DFT results

formula; space group; functional; specific heat at constant volume at 298 K [J g⁻¹ K⁻¹]
CsCl-type thallium monoiodide; #221; r2SCAN+rVV10; 0.150